Calculated properties

| Compound | Symmetry | Theory | Result |
|---|---|---|---|
| Cr3 S8 Zr4 | P-3m1, No. 164 | r2SCAN | cell volume V (15 atoms) 270.0 Å³ |
| Ba2 Fe1 Hf1 O6 | Fm-3m, No. 225 | rMS-RPBEl | conventional cell volume 524.1 Å³; number of formula units Z 4; volume per atom 13.10 Å³ |
| Mn1 Te2 Zr6 | P-62m, No. 189 | r2SCAN | unit cell volume 194.6 Å³; number of atoms in the cell 9 |
| La2CdSnO6 | P21/c | PBEsol | volume of the conventional unit cell (Z = 2) 282.4 Å³; volume per atom 14.12 Å³ |
| C4H12CuN2O6 | C2/c | r2SCAN+rVV10 | unit cell volume 789.0 Å³; number of formula units Z 4; volume per atom 7.890 Å³ |
| Al1 Sb1 | P63/mmc, No. 194 | HSE06 | cell volume V 92.59 Å³; number of formula units Z 2 |
| Ag3TeI | Pmm2 | r2SCAN+rVV10 | cell volume V (5 atoms) 146.0 Å³ |
| Cu1 Rb2 S4 Ta1 | Fddd, No. 70 | r2SCAN+rVV10 | unit cell volume (64 atoms) 1748 Å³ |